- AlB3N2Sb2 (P3m1): LDA unit cell volume (8 atoms) 113.4 Å³
- NbTaGe2 (Pmm2): PW91 unit cell volume 68.63 Å³, number of formula units Z 1
- V6PtSi (Pm-3): PBE unit cell volume (Z = 1) 107.9 Å³
- cadmium germanium nitride (I-42d): r2SCAN unit cell volume 210.2 Å³, number of formula units Z 4
- GaAl6As5Sb2 (R3m): GFN1-xTB (tight binding) unit cell volume (hexagonal axes) 969.7 Å³, number of formula units Z 3
- La2Te2S (R-3m): r²SCAN+D3(BJ) unit cell volume (hexagonal axes, Z = 3) 531.3 Å³
- Bi2AmO4At (P4/mmm): r2SCAN unit cell volume (Z = 1) 156.4 Å³
- InAlPAs (P2221): PBEsol unit cell volume 192.2 Å³, number of formula units Z 2, volume per atom 24.02 Å³
- CsRbO2 (Pmmn): MACE-MPA-0 (machine-learned potential) unit cell volume 622.8 Å³, number of formula units Z 6
- BaCaBiTaO6 (R3): SOGGA11-X unit cell volume (hexagonal axes) 460.4 Å³, number of formula units Z 3
- AgCuPdSb (F-43m): WC unit cell volume (16 atoms) 263.5 Å³
- NaScP2S6 (Fdd2): r2SCAN unit cell volume (80 atoms) 2029 Å³, volume per atom 25.36 Å³